L12 Mg$_{3}$In (Pm$\bar{3}$m, #221) was studied in DFT-PBEsol, where its cell volume V equals 88.29 Å³ and its number of atoms in the cell equals 4.

Within DFT-PBEsol, tetragonal PbSn$_{4}$S$_{5}$ (I4/mmm, #139) is found to have a cell volume V of 481.9 Å³ and a number of formula units Z of 2.

Within SOGGA, tetragonal HfNiSiAs (P4/nmm, #129) is found to have a cell volume V (Z = 2) of 118.4 Å³.

orthorhombic VNiIrPt (Pmmm, #47) was studied in HISS (remark: doubtful), where its cell volume V equals 54.13 Å³ and its number of formula units Z equals 1.

triclinic C$_{32}$H$_{26}$Mn$_{2}$N$_{4}$O$_{10}$ (P$\bar{1}$, #2) was studied in r2SCAN+rVV10, where its cell volume V (74 atoms) equals 692.6 Å³ and its volume per atom equals 9.360 Å³.

monoclinic Fe$_{3}$NiAs$_{4}$ (Pm, #6) was studied in DFT-PBEsol, where its cell volume V (Z = 1) equals 104.6 Å³.

tetragonal AuSbO$_{4}$ (I$\bar{4}$, #82) was studied in DFT-HSE06, where its cell volume V (Z = 2) equals 187.7 Å³.

rhombohedral CuGaC$_{4}$P$_{3}$N (R3m, #160) was studied in DFT-r2SCAN, where its cell volume V (hexagonal axes) equals 787.2 Å³ and its number of formula units Z equals 3.

Within DFT-r2SCAN, tetragonal MgNbZn$_{2}$ (P4/mmm, #123) is found to have a cell volume V (4 atoms) of 64.69 Å³.

Within DFT-r2SCAN, Gd7GaMo12O48 (Cm) is found to have a cell volume V (Z = 2) of 2313 Å³.

rhombohedral LuI$_{3}$ (lutetium(III) iodide) (R$\bar{3}$, #148) was studied in DFT-PBE, where its cell volume V (hexagonal axes, Z = 6) equals 1165 Å³.

Tl2Te3 (Cmcm) was studied in DFT-r2SCAN, where its cell volume V equals 746.2 Å³ and its number of atoms in the cell equals 20.

WMoRu5Ir (Amm2) was studied in r2SCAN+SOC, where its cell volume V equals 225.1 Å³ and its number of atoms in the cell equals 16.

tetragonal ZnBeTe$_{2}$ (P$\bar{4}$m2, #115) was studied in DFT-r2SCAN, where its cell volume V equals 102.4 Å³, its number of formula units Z equals 1 and its volume per atom equals 25.61 Å³.

Within PET-OMat-S (machine-learned potential), trigonal SnHg$_{2}$STe$_{2}$ (P$\bar{3}$m1, #164) is found to have a cell volume V (6 atoms) of 165.5 Å³ and a volume per atom of 27.58 Å³.

Within DFT-r2SCAN, Ru2Ni3Al2Si3 (Amm2) is found to have a cell volume V (Z = 2) of 235.6 Å³.